Formula	Space group	System	Theory	Remark	Result
PbZrO4	I41md	-	DFT (r2SCAN)	-	lead phonon band centre 135 cm^-1; zirconium phonon band centre 200 cm^-1; oxygen phonon band centre 395 cm^-1
Ti$_2$AuGa$_3$	No. 44	-	DFT (r2SCAN)	-	Ti 3d projected DOS at the Fermi level (states/eV per Ti atom) 0.75; Au 5d projected DOS at the Fermi level (states/eV per Au atom) 0.065; Ga 4s projected DOS at the Fermi level (states/eV per Ga atom) 0.010; Ga 4p projected DOS at the Fermi level (states/eV per Ga atom) 0.071
CaZn$_4$Al$_2$	No. 139	-	DFT (r2SCAN)	-	E$_{form}$ -0.15 eV per atom
Sr$_3$Pt$_2$Ge$_4$	No. 12	-	DFT (r2SCAN)	-	ρλ figure of merit along the worst transport axis 188 ×10⁻¹⁶ Ω m²
Ca$_4$MgSe$_5$	No. 166	-	r2SCAN+rVV10	-	hull distance 14 meV/atom; cohesive energy 4.57 eV per atom; mass density 3.91 g/cm³
sinoite (disilicon dinitride oxide)	-	N-on-O antisite defect	r2SCAN with HSE06 band edges	-	(0/-1) thermodynamic transition level above the valence band edge 2.21 eV; (0/-1) thermodynamic transition level below the conduction band edge 4.39 eV
TaNbPd$_2$	No. 49	(2+2) SL	hybrid DFT (HSE06)	-	calculated VBM–CBM gap 0.00 eV
MgRuGe$_2$	No. 63	99Ru Mössbauer spectrum	DFT (r2SCAN)	-	Ru IS vs. Ru metal -0.44 mm/s; eQV_zz(Ru) 0.67 mm/s; electric field gradient V$_{zz}$ at Ru 8.65 ×10²¹ V/m²; (V$_{xx}$ − V$_{yy}$)/V$_{zz}$ at the Ru site 0.20
AgGe$_2$AsSe$_6$	No. 15	-	r2SCAN+rVV10	-	hull distance 71 meV/atom; cohesive energy 3.22 eV per atom; mass density 5.30 g/cm³
Ta$_4$SnC$_2$As	No. 187	-	PET-MAD-S 1.6 (machine-learned potential)	-	elastic modulus C$_{44}$ 94.13 GPa; Hill-averaged Poisson ratio 0.298; v$_L$ (polycrystal) 4.594 km s⁻¹; aggregate shear-wave velocity V$_S$ 2.465 km s⁻¹; Θ$_D$ (elastic) 332.1 K
CsSmMnSe3	Cmcm	at 300 K	r2SCAN+rVV10	-	phonon frequency below which 50% of the heat is carried for a grain size of 100 nm 49 cm^-1; phonon frequency below which 90% of the heat is carried for a grain size of 100 nm 142 cm^-1
SnGe$_2$As$_4$	No. 111	-	r2SCAN+rVV10	-	mean atoms-in-molecules (AIM) basin volume for Sn 24.6 Å3; mean atoms-in-molecules (AIM) basin volume for Ge 20.1 Å3; mean atoms-in-molecules (AIM) basin volume for As 26.8 Å3
SrGa2SiO6	C2/c	-	DFT (r2SCAN)	-	volume 13.6 A^3/atom
Y$_2$Co	No. 12	(20$\bar{1}$) facet	DFT (r2SCAN)	on (20−1), next to Y	r2SCAN E$_{act}$ for CH$_4$_ads dissociation 0.79 eV; r²SCAN barrier height E$_b$ for dissociative chemisorption of gaseous CH$_4$ 0.714 eV; r2SCAN TS energy for CH$_4$ dissociation relative to the gas-phase molecule and clean surface 0.71 eV
CaLa$_3$Fe$_4$O$_{12}$	No. 6	-	r2SCAN+U	-	Ca 3d projected DOS at the Fermi level (states/eV per Ca atom) 0.006; La 5d projected DOS at the Fermi level (states/eV per La atom) 0.007; La 4f projected DOS at the Fermi level (states/eV per La atom) 0.005; Fe 3d projected DOS at the Fermi level (states/eV per Fe atom) 0.18; O 2p projected DOS at the Fermi level (states/eV per O atom) 0.15
CsK2TlCl4	P2/m	-	r2SCAN+rVV10	-	hull distance 32 meV/atom; cohesive energy 3.28 eV per atom; mass density 3.47 g/cm³; heat of formation with spin-orbit effects included -1.979 eV per atom
La2OSeF2	R-3m	at 8 GPa	DFT (PBEsol)	-	volume 16.7 A^3/atom
RbBa2O6At	R-3	-	DFT (PBEsol)	-	minimum optical phonon frequency ω$_{min}$ at the Γ point (imaginary modes negative) 70.41 cm^-1; average high-frequency dielectric constant 3.855; mean long-wavelength refractive index 1.964; extraordinary minus ordinary refractive index -0.002
BaAgAuSiTe$_4$	No. 5	-	HSE06+SOC	-	intrinsic conductivity normalised by the scattering time τ along the axis of highest σ at 300 K 0.00032 ×10¹⁸ per Ω m s; intrinsic conductivity normalised by the scattering time τ along the axis of highest σ at 600 K 0.061 ×10¹⁸ per Ω m s; intrinsic conductivity normalised by the scattering time τ along the axis of highest σ at 900 K 0.43 ×10¹⁸ per Ω m s; undoped conductivity-to-relaxation-time ratio in the second most conductive principal direction at 300 K 0.00027 ×10¹⁸ per Ω m s; undoped conductivity-to-relaxation-time ratio in the second most conductive principal direction at 600 K 0.051 ×10¹⁸ per Ω m s; undoped conductivity-to-relaxation-time ratio in the second most conductive principal direction at 900 K 0.36 ×10¹⁸ per Ω m s
Ga$_3$Ti on amorphous Al$_2$O$_3$	-	-	DFT (r2SCAN)	a learned potential made the glass; this method failed a lab check: effective work function on HfO₂	WF_eff 4.10 eV
Ca$_2$Sc$_4$O$_7$	No. 2	-	DFT (r2SCAN)	-	smallest eigenvalue of the plasma frequency tensor 2.90 eV; plasma frequency anisotropy ω$_p$,mid/ω$_p$,max along the principal axes 0.94; solar absorptance of a flat surface 57 %; T$_{vis}$ (daylight, 10 nm thick film) 91 %; localised surface plasmon Q factor (−ε$_1$/ε$_2$) for 633 nm light 0.58; 633 nm reflectivity 35 %
Ba$_2$Pt$_6$SnB	No. 166	-	DFT (r2SCAN)	-	E$_{form}$ -0.71 eV per atom
GeRuTe	No. 14	at T = 600 K	DFT (r2SCAN)	-	heat-carrier mean free path (median) 28 nm; median group velocity of heat-carrying phonons 2.7 km s⁻¹; median lifetime of heat-carrying phonons 9.3 ps
K$_3$Sc$_2$InO$_6$	No. 12	-	hybrid DFT (HSE06)	-	calculated E$_g$^dir 5.29 eV; calculated electronic band gap E$_g$ with SOC included 5.17 eV